Computed values

crystal, space group, method, remark, result
BaGaBO₃H₂, P6₃/m, PBEsol, -, unit cell volume 190.2 Å³; number of atoms in the cell 16; volume per atom 11.89 Å³
Lu3NiGa5, P-62m, MACE-MPA-0 (machine-learned potential), -, unit cell volume (Z = 1) 165.9 Å³
Pd₂Pt₂Al, I4/mmm, EAM (force field), doubtful: it relaxed to a cell whose proportions differ from the given one's by over 8%, unit cell volume (Z = 2) 151.8 Å³; volume per atom 15.18 Å³
Rh₃Zn₂Al, Cmmm, PET-OMAD-S (machine-learned potential), -, unit cell volume (Z = 4) 314.0 Å³; volume per atom 13.09 Å³
ZnHgTe₂, P-4m2, RPBE, -, unit cell volume 139.6 Å³; number of formula units Z 1
TiNi₅Pt₆, C2/m, r2SCAN, -, unit cell volume (Z = 2) 322.6 Å³
Mg₂Sb₂O₇, C2/m, LAK, -, unit cell volume (22 atoms) 301.8 Å³
LaCu₄Mn₃O₁₂, R-3, PBE, -, "unit cell volume (hexagonal axes, Z = 3) 595.8 Å³"